Computed values

AlAs(100) (F-43m) covered by TaSb2(001) (C2/m) was studied in r²SCAN+rVV10, where its shortest interfacial contact distance equals 2.60 Å and its interface dipole barrier equals -0.73 eV.
Within r²SCAN+rVV10, C13H14BrNO (P21, no. 4) is found to have an effective mass of holes in the c direction of 1.3 m_0 and a hole eff. mass (b direction) of 3.9 m_0.
Within DFT (r2SCAN), 8H-SiC (at 300 K) is found to have a median mean free path (MFP) of heat-conducting phonons of 560 nm, a thermal-conductivity-weighted median phonon group velocity of 7.0 km s⁻¹ and a median τ of heat-carrying phonons of 85 ps.
Ba3V2O8(0001) (R-3m) covered by Pt2Si(100) (I4/mmm), fit 4 was studied in r²SCAN+rVV10, where its shortest interfacial contact distance equals 3.05 Å and its interface dipole barrier equals 1.39 eV.